Computed values

Crystal & Symmetry & System & Functional & Remark & Result & measured \\
\hline
RbScI$_4$O$_{12}$ & C2 & - & MACE-MPA-0 (machine-learned potential) & - & formation energy -1.17 eV/atom & - \\
La2Ni4Ga3Ge & P-4m2 & - & r2SCAN & - & formation energy -0.59 eV/atom & - \\
Heusler Cu$_2$HfAl & Fm$\bar{3}$m & (100) slab, top layer HfAl, then 2 Cu and, on the other side, top layer 2 Cu, then HfAl & r2SCAN & - & mean surface energy 2.10 J/m²; mean tensile surface stress averaged over directions 3.3 N/m & - \\
Rb$_2$LiNbTe$_4$ & Fddd & - & r2SCAN+rVV10 & - & energy above hull 38 meV/atom; cohesive energy 3.42 eV/atom; density 4.28 g/cm³; formation energy with spin-orbit coupling -0.911 eV/atom & - \\
Pd$_2$PtAl$_3$ & P4/mmm & - & r2SCAN & - & electrons per atom (filled shells, Pd 4d) 9.4; band centre from the Fermi level (filled shells, Pd 4d) -4.13 eV; electrons per atom (filled shells, Pt 5d) 9.1; band centre from the Fermi level (filled shells, Pt 5d) -4.40 eV; electrons per atom (filled shells, Al 3p) 2.2; band centre from the Fermi level (filled shells, Al 3p) -4.65 eV & - \\
Hf$_2$Zr$_2$C$_3$ & C2/m & - & r2SCAN & - & elastic constant (C11) 349 GPa; elastic constant (C12) 89.0 GPa; elastic constant (C13) 96.4 GPa; elastic constant (C22) 402 GPa; elastic constant (C23) 86.4 GPa; elastic constant (C33) 368 GPa & - \\
Pt6Al2B & Fm-3m & - & r2SCAN & - & absorption of a small sphere in water (400 to 700 nm) 13 μm²/μm³; absorption of a small sphere in water (700 to 1350 nm) 2.3 μm²/μm³ & - \\
LiNbO3-type ZnTiO3 & R3c & interstitial O, in the growth that favours it most & r2SCAN with HSE06 band edges & - & formation energy with Fermi level at valence band top (charge +2) 1.48 eV; formation energy with Fermi level at valence band top (charge +1) 2.10 eV; formation energy with Fermi level at valence band top (charge 0) 3.32 eV; formation energy with Fermi level at valence band top (charge -1) 5.96 eV; formation energy with Fermi level at valence band top (charge -2) 7.99 eV & - \\
Ag$_3$Ni$_3$PtO$_8$ & C2/m & - & r2SCAN+U & - & elastic constant (C11) 192 GPa; elastic constant (C12) 76.5 GPa; elastic constant (C13) 66.5 GPa; elastic constant (C22) 186 GPa; elastic constant (C23) 79.4 GPa; elastic constant (C33) 286 GPa & - \\
PdAgAu$_2$ & Fm$\bar{3}$m & - & r2SCAN & - & unscreened plasma energy of free electrons 6.80 eV; plasmonic quality −ε1/ε2 at 633 nm 0.53; sunlight absorbed by an opaque piece 32 %; daylight through a 10 nm film 33 %; mean interband ε2 from 800 to 2500 nm 22 & - \\
TlIO2Cl2 & Cmcm & - & HSE06 & - & calculated least direct gap 2.62 eV; calculated band gap with spin-orbit coupling 1.90 eV; calculated least direct gap with spin-orbit coupling 2.51 eV & - \\
C$_6$H$_8$N$_3$S$_5$Re & P$\bar{1}$ & - & HSE06+D3(BJ) & without LO-TO splitting & highest zone-center phonon frequency 3575 cm-1 & - \\
TiRh$_3$ & P6$_3$/mmc & - & r2SCAN & - & states at the Fermi level per eV per atom of its element (Ti 3d) 0.76; states at the Fermi level per eV per atom of its element (Rh 4d) 0.61 & - \\
CrRuZn$_2$ & P4mm & - & r2SCAN & - & log moment slope with log volume 1.72; hydrostatic bulk modulus 145 GPa & - \\
La$_3$Rh$_4$Zn$_7$ & C2/m & - & r2SCAN & - & nearest neighbours (Rh–Zn) 2.49 Å; nearest neighbours (Zn–Zn) 2.62 Å; nearest neighbours (La–Rh) 2.85 Å & - \\
Fe$_{11}$Si$_5$ & Pm$\bar{3}$m & - & r2SCAN & the magnetic order is undecided & net magnetic moment 0.99 μB/atom & - \\
BiNS$_2$F$_6$ & Cmmm & - & PBEsol & - & calculated band gap 2.12 eV & - \\
P4/mmm CoPt(101) on P-3m1 Rb2PtC2(11-20), fit 2 & - & - & r2SCAN+rVV10 & - & shortest distance across 2.43 Å; interface dipole 2.85 eV & - \\
Ba3(VO)2(PO4)4 & P-1 & N on O's site, site 2i at 0.05 0.48 0.13 & r2SCAN with HSE06 band edges & - & zero phonon line (hole capture at charge -1) 2.07 eV; relaxation energy (hole capture at charge -1) 1.00 eV; mean phonon energy (hole capture at charge -1) 71 meV; lower bound on the Huang Rhys factor (hole capture at charge -1) 14.0; classical barrier to nonradiative capture (hole capture at charge -1) 0.29 eV; emission peak if radiative (hole capture at charge -1) 1.07 eV & - \\
YAlGeO$_5$ & Pbam & - & r2SCAN & - & distance to the next valence band 0.00 eV & - \\
Na14Mg2Te9 & P-3 & Li on Mg's site, in the growth that favours it most & r2SCAN+rVV10 with HSE06 band edges & further charges may be stable & formation energy with Fermi level in mid gap 0.41 eV & - \\
ScMnF$_5$ & C2/c & - & HISS & - & net magnetic moment 0.71 μB/atom & - \\
PdRhF$_6$ & P2$_1$/c & - & r2SCAN & - & elastic constant (C44) 6.4 GPa; elastic constant (C55) 14.0 GPa; elastic constant (C66) 56.2 GPa; elastic constant (C15) -2.1 GPa; elastic constant (C25) -2.9 GPa; elastic constant (C35) 10.3 GPa & - \\
Cu$_2$Cd$_{0.375}$Zn$_{0.625}$GeS$_4$ & Pmn2$_1$ & random substitutional alloy & r2SCAN & - & mixing energy 3.4 meV/atom; interaction parameter 0.115 eV per shared site; density 4.49 g/cm³; volume above Vegard's law 0.0 % & - \\
Ca(SCN)$_2$·4H$_2$O & P3$_2$21 & - & r2SCAN+rVV10 & - & field gradient Vzz (Ca) 2.01 ×10²¹ V/m²; field gradient's asymmetry (Ca) 0.11; quadrupole coupling size (Ca) 1.99 MHz; highest NQR line (Ca) 0.425 MHz; field gradient Vzz (C) -3.19 ×10²¹ V/m²; field gradient's asymmetry (C) 0.06 & - \\
LaBiBr6 & P-6 & - & r2SCAN & - & bulk modulus 18 GPa & - \\
monoclinic lithium metaborate & - & - & r2SCAN & - & formation energy -2.55 eV/atom & formation enthalpy -1032.2 kJ/mol (298.15 K) \\
Y3ZrN4 & R-3m & - & G0W0@r2SCAN & - & lifetime of electrons at 2 eV by G0W0 4.8 fs; inelastic mean free path of electrons at 2 eV by G0W0 3.5 nm; inelastic mean free path of electrons at 5 eV by G0W0 1.1 nm; lifetime of holes at 2 eV by G0W0 30.3 fs; inelastic mean free path of holes at 2 eV by G0W0 9.1 nm & - \\
Ni$_3$Au$_2$Zn$_4$ & C2/m & - & r2SCAN & - & wavelength (dip in reflectance) 460 nm; reflectance (dip in reflectance) 47 % & - \\
Zr$_2$Pt$_2$InSb & I$\bar{4}$2d & - & r2SCAN & - & hole Frohlich coupling 0.303; hole polaron binding 7.4 meV; mean longitudinal polar phonon 24 meV & - \\
PbZnSSe & R3m & on the lattice of HgZnSSe & r2SCAN & - & hole mass (harmonic mean over directions) 1.071 m_e & - \\
Cu$_2$HfTe$_3$ & C2/m & - & r2SCAN & - & electrons per atom (filled shells, Cu 3d) 9.8; band centre from the valence band top (filled shells, Cu 3d) -2.96 eV; electrons per atom (filled shells, Hf 5d) 3.0; electrons per atom (filled shells, Te 5s) 1.8; band centre from the valence band top (filled shells, Te 5s) -11.77 eV; electrons per atom (filled shells, Te 5p) 4.5 & - \\